Task: estimate the PET-OMAD-S (machine-learned potential) result for PdAuSn in I4/mmm, No. 139.
Answer: formation energy -0.3 eV/atom